Formula  Symmetry  Theory  Result
Al₂GaZnCa  I4mm  r2SCAN  unscreened plasma energy of free electrons 4.95 eV; least unscreened plasma energy over polarisations 2.69 eV; lowest plasmon 13.65 eV; sunlight absorbed by an opaque piece 42 %; daylight through a 10 nm film 12 %; width of hyperbolic range 0.22 eV
Sc₈CS₃  R-3m  r2SCAN  unscreened plasma energy of free electrons 2.02 eV; least unscreened plasma energy over polarisations 1.69 eV; lowest plasmon 14.37 eV; plasmonic quality −ε1/ε2 at 633 nm 0.06; sunlight absorbed by an opaque piece 50 %; daylight through a 10 nm film 41 %
Pd2Pt9Sb  P4/mmm  r2SCAN  unscreened plasma energy of free electrons 3.76 eV; least unscreened plasma energy over polarisations 2.86 eV; plasmonic quality −ε1/ε2 at 633 nm 0.65; sunlight absorbed by an opaque piece 28 %; daylight through a 10 nm film 19 %; width of hyperbolic range 0.00 eV
CuPdYGe₂  I-4m2  r2SCAN  unscreened plasma energy of free electrons 5.45 eV; least unscreened plasma energy over polarisations 4.86 eV; lowest plasmon 15.62 eV; plasmonic quality −ε1/ε2 at 633 nm 0.08; sunlight absorbed by an opaque piece 44 %; daylight through a 10 nm film 35 %
AlHfIr₂  P4/mmm  r2SCAN  unscreened plasma energy of free electrons 6.27 eV; least unscreened plasma energy over polarisations 5.77 eV; lowest plasmon 20.30 eV; sunlight absorbed by an opaque piece 46 %; daylight through a 10 nm film 29 %; width of hyperbolic range 0.00 eV
Zn₃Pd₂Zr₂  C2/m  r2SCAN  unscreened plasma energy of free electrons 3.80 eV; least unscreened plasma energy over polarisations 3.25 eV; lowest plasmon 13.56 eV; plasmonic quality −ε1/ε2 at 633 nm 0.26; sunlight absorbed by an opaque piece 41 %; daylight through a 10 nm film 28 %
NiZr₅As₃  P6₃/mcm  r2SCAN  unscreened plasma energy of free electrons 3.38 eV; least unscreened plasma energy over polarisations 2.21 eV; lowest plasmon 18.23 eV; sunlight absorbed by an opaque piece 45 %; daylight through a 10 nm film 25 %; width of hyperbolic range 0.00 eV
CrMn6SnN2  P4/mmm  r2SCAN  unscreened plasma energy of free electrons 2.95 eV; lowest plasmon 14.63 eV; sunlight absorbed by an opaque piece 47 %; daylight through a 10 nm film 27 %; mean interband ε2 from 800 to 2500 nm 30
CuNi₂Sc₂  C2/c  r2SCAN  unscreened plasma energy of free electrons 3.09 eV; least unscreened plasma energy over polarisations 2.18 eV; lowest plasmon 13.16 eV; plasmonic quality −ε1/ε2 at 633 nm 0.11; sunlight absorbed by an opaque piece 40 %; daylight through a 10 nm film 23 %
MnNbTa₄  P4/mmm  r2SCAN  unscreened plasma energy of free electrons 6.33 eV; least unscreened plasma energy over polarisations 3.98 eV; lowest plasmon 21.74 eV; plasmonic quality −ε1/ε2 at 633 nm 0.06; sunlight absorbed by an opaque piece 36 %; daylight through a 10 nm film 19 %
Zn₃Pt₄Y₂  Cmce  r2SCAN  unscreened plasma energy of free electrons 2.86 eV; least unscreened plasma energy over polarisations 2.36 eV; lowest plasmon 13.09 eV; plasmonic quality −ε1/ε2 at 633 nm 0.01; sunlight absorbed by an opaque piece 40 %; daylight through a 10 nm film 25 %
Ni₂Th₃B₂C₃  I4/mmm  r2SCAN  unscreened plasma energy of free electrons 3.99 eV; least unscreened plasma energy over polarisations 2.32 eV; lowest plasmon 15.65 eV; sunlight absorbed by an opaque piece 52 %; daylight through a 10 nm film 27 %; width of hyperbolic range 0.00 eV
CuPdRhTi  F-43m  r2SCAN  unscreened plasma energy of free electrons 3.44 eV; lowest plasmon 9.42 eV; sunlight absorbed by an opaque piece 40 %; daylight through a 10 nm film 16 %; mean interband ε2 from 800 to 2500 nm 44
Ru₉WV₂  R3m  r2SCAN  unscreened plasma energy of free electrons 4.23 eV; lowest plasmon 10.71 eV; plasmonic quality −ε1/ε2 at 633 nm 0.06; sunlight absorbed by an opaque piece 29 %; daylight through a 10 nm film 8 %; width of hyperbolic range 0.00 eV
CoMn₂B₂  Cmmm  r2SCAN  unscreened plasma energy of free electrons 4.53 eV; least unscreened plasma energy over polarisations 4.23 eV; plasmonic quality −ε1/ε2 at 633 nm 0.02; sunlight absorbed by an opaque piece 42 %; daylight through a 10 nm film 25 %; mean interband ε2 from 800 to 2500 nm 35
AlCuCa  Pbcm  r2SCAN  unscreened plasma energy of free electrons 3.62 eV; least unscreened plasma energy over polarisations 2.79 eV; lowest plasmon 12.44 eV; plasmonic quality −ε1/ε2 at 633 nm 0.77; sunlight absorbed by an opaque piece 33 %; daylight through a 10 nm film 31 %
Y2Zn5Si  Cmcm  r2SCAN  unscreened plasma energy of free electrons 3.39 eV; least unscreened plasma energy over polarisations 2.26 eV; lowest plasmon 13.86 eV; plasmonic quality −ε1/ε2 at 633 nm 0.09; sunlight absorbed by an opaque piece 43 %; daylight through a 10 nm film 26 %
RhSrC₂  P4₁  r2SCAN  unscreened plasma energy of free electrons 2.66 eV; least unscreened plasma energy over polarisations 2.13 eV; lowest plasmon 12.55 eV; sunlight absorbed by an opaque piece 60 %; daylight through a 10 nm film 43 %; width of hyperbolic range 0.00 eV
Mg2Pd2In  R-3m  r2SCAN  unscreened plasma energy of free electrons 6.98 eV; least unscreened plasma energy over polarisations 5.52 eV; lowest plasmon 11.89 eV; plasmonic quality −ε1/ε2 at 633 nm 1.4; sunlight absorbed by an opaque piece 32 %; daylight through a 10 nm film 53 %
Pt₃Cr₅  Cmmm  r2SCAN  unscreened plasma energy of free electrons 4.11 eV; least unscreened plasma energy over polarisations 4.02 eV; lowest plasmon 11.47 eV; sunlight absorbed by an opaque piece 41 %; daylight through a 10 nm film 17 %; width of hyperbolic range 0.00 eV
Ni₂NdAs₂  I4/mmm  r2SCAN  unscreened plasma energy of free electrons 4.43 eV; least unscreened plasma energy over polarisations 4.16 eV; lowest plasmon 17.19 eV; plasmonic quality −ε1/ε2 at 633 nm 0.19; sunlight absorbed by an opaque piece 45 %; daylight through a 10 nm film 35 %
V3Mn2Al  P4mm  r2SCAN  unscreened plasma energy of free electrons 3.29 eV; least unscreened plasma energy over polarisations 1.80 eV; lowest plasmon 16.70 eV; sunlight absorbed by an opaque piece 44 %; daylight through a 10 nm film 19 %; width of hyperbolic range 0.00 eV
Ag6AuBi  P4/mmm  r2SCAN  unscreened plasma energy of free electrons 6.45 eV; least unscreened plasma energy over polarisations 6.27 eV; plasmonic quality −ε1/ε2 at 633 nm 1.3; sunlight absorbed by an opaque piece 24 %; daylight through a 10 nm film 35 %; width of hyperbolic range 0.00 eV
Fe4Pt  I4/m  r2SCAN  unscreened plasma energy of free electrons 5.87 eV; least unscreened plasma energy over polarisations 5.57 eV; plasmonic quality −ε1/ε2 at 633 nm 0.38; sunlight absorbed by an opaque piece 35 %; daylight through a 10 nm film 25 %; mean interband ε2 from 800 to 2500 nm 40
IrRuY₄  C2/c  r2SCAN  unscreened plasma energy of free electrons 2.12 eV; least unscreened plasma energy over polarisations 1.67 eV; lowest plasmon 11.99 eV; sunlight absorbed by an opaque piece 46 %; daylight through a 10 nm film 26 %; width of hyperbolic range 0.00 eV
PtNi₂Co  I-4m2  r2SCAN  unscreened plasma energy of free electrons 5.93 eV; least unscreened plasma energy over polarisations 5.78 eV; plasmonic quality −ε1/ε2 at 633 nm 0.34; sunlight absorbed by an opaque piece 30 %; daylight through a 10 nm film 15 %; width of hyperbolic range 0.00 eV
InMg₂Sc  P4/mmm  r2SCAN  unscreened plasma energy of free electrons 5.11 eV; least unscreened plasma energy over polarisations 4.59 eV; lowest plasmon 12.29 eV; plasmonic quality −ε1/ε2 at 633 nm 0.06; sunlight absorbed by an opaque piece 42 %; daylight through a 10 nm film 29 %
NiMn₃Hf₂  R-3m  r2SCAN  unscreened plasma energy of free electrons 3.52 eV; least unscreened plasma energy over polarisations 3.35 eV; lowest plasmon 18.44 eV; sunlight absorbed by an opaque piece 42 %; daylight through a 10 nm film 19 %; width of hyperbolic range 0.00 eV
Zn₁₆PtSc₂  R3m  r2SCAN  unscreened plasma energy of free electrons 3.48 eV; least unscreened plasma energy over polarisations 3.27 eV; lowest plasmon 13.05 eV; plasmonic quality −ε1/ε2 at 633 nm 0.03; sunlight absorbed by an opaque piece 36 %; daylight through a 10 nm film 22 %
Rh4Ga3Ge  P4/mmm  r2SCAN  unscreened plasma energy of free electrons 5.17 eV; least unscreened plasma energy over polarisations 4.44 eV; lowest plasmon 19.92 eV; sunlight absorbed by an opaque piece 42 %; daylight through a 10 nm film 26 %; width of hyperbolic range 0.00 eV
Sn₂PtRh  Pmc2₁  r2SCAN  unscreened plasma energy of free electrons 4.10 eV; least unscreened plasma energy over polarisations 3.11 eV; lowest plasmon 15.59 eV; sunlight absorbed by an opaque piece 44 %; daylight through a 10 nm film 26 %; width of hyperbolic range 0.00 eV
Ni₆Mg₆Sr  Immm  r2SCAN  unscreened plasma energy of free electrons 3.82 eV; least unscreened plasma energy over polarisations 3.28 eV; lowest plasmon 11.20 eV; plasmonic quality −ε1/ε2 at 633 nm 0.56; sunlight absorbed by an opaque piece 36 %; daylight through a 10 nm film 34 %